At the r2SCAN level, AgCuF6 (space group R-3) shows a bulk modulus B$_{0}$ of 32 GPa.
According to r2SCAN, MgZn2TeO6 (space group C2/c) has an elastic constant C$_{46}$ of -17.2 GPa.
According to r2SCAN, BAl$_{2}$N$_{3}$ (space group Cc, no. 9) (+1% (100) biaxial strain) (remark: without LO-TO splitting) has a highest-frequency Γ mode without LO–TO splitting of 852 cm-1.
At the r2SCAN level, a neutral Si monovacancy (V$_{\mathrm{Si}}$) in MoIrSi (space group Pnma, no. 62) (24-atom simulation cell) shows a mean outward displacement of first-shell atoms from the defect site of -0.148 Å and a largest host-atom relaxation distance of 0.280 Å.
According to r2SCAN+rVV10, C$_{10}$H$_{10}$CoF$_{6}$O$_{5}$ (space group P$\bar{1}$, no. 2) has a nearest-neighbour H–O distance of 0.97 Å, a nearest-neighbour H–C distance of 1.08 Å, a nearest-neighbour C–O distance of 1.25 Å, a nearest-neighbour C–F distance of 1.34 Å and a nearest-neighbour Co–O distance of 2.01 Å.
At the Boltzmann equation in r2SCAN level, Mg3CdS4 (space group Pmn21) (temperature: 300) shows a Tr(κ$_{L}$)/3 at 300 K from DFT (r2SCAN) and the Boltzmann transport equation of 8.91 W/m·K, a lattice thermal conductivity along the least conductive direction at 300 K (BTE, r2SCAN) of 7.94 W/m·K, a ratio of maximum to minimum directional lattice thermal conductivity at 300 K from the Boltzmann transport equation with the r2SCAN functional of 1.19, a ⟨Γ/ω⟩ (phonon BTE, r2SCAN, 300 K) of 1.02 % and a Wigner coherence term as a fraction of the total lattice thermal conductivity at 300 K (r2SCAN, Boltzmann transport) of 2.15 %.
Measurements on LiAlSi2O6 (spodumene, C2/c) find a formation enthalpy of -3045 kJ/mol (298 K). At the r2SCAN level, LiAlSi$_{2}$O$_{6}$ (space group C222, no. 21) shows a formation energy per atom of -3.08 eV/atom.
At the rSCAN level, Rb2CaBr2I2 (space group I4/mmm) shows a mean atomic volume of 42.3 Å^3/atom.
At the r2SCAN level, X1-lutetium orthosilicate shows an average Lu vibrational frequency ω$_{av}$ of 138 cm-1, an average Si vibrational frequency ω$_{av}$ of 588 cm-1 and an average O vibrational frequency ω$_{av}$ of 478 cm-1.
At the r2SCAN level, BaBiTaO$_{6}$ (space group P$\bar{3}$1c, no. 163) (calculated at 300 K) shows an isochoric heat capacity Cv of 1.98 MJ/(m³ K) and a 100 × F$_{cubic}$/F$_{harmonic}$ at classical thermal displacements of 15.
At the PBEsol level, HfScAu$_{8}$Zn$_{2}$ (space group P$\bar{1}$, no. 2) shows a mean atomic volume of 17.0 Å^3/atom.
According to r2SCAN, Ra2Am(BO3)2 (space group C2/m) has a formation energy per atom of -2.89 eV/atom.